Calculated properties

Ga2GeN4Zn (space group I-42m) by PBEsol, with HSE06's band energies → percentage of n-type resistivity due to acoustic-phonon scattering, rounded to the nearest 5% 5 %, electron transport lifetime τtr 190 fs, mobility of electrons along the most favourable axis, calculated with full matrix elements 1600 cm² V⁻¹ s⁻¹, magnitude of the Seebeck coefficient at an electron concentration of 10¹⁸ cm⁻³ in that model 240 μV K⁻¹, m*_DOS (electrons, HSE06 bands) 0.20 mₑ, in-plane (basal) mobility of electrons in a uniaxial crystal 1600 cm² V⁻¹ s⁻¹